NaDySe2 (R-3m), holes by r2SCAN + SOC => thermopower at 900 K for a doping level of 1e+18 cm⁻³ 672 uV/K, thermopower at 900 K for a doping level of 1e+19 cm⁻³ 474 uV/K, thermopower at 900 K for a doping level of 1e+20 cm⁻³ 284 uV/K, thermopower at 900 K for a doping level of 1e+21 cm⁻³ 124 uV/K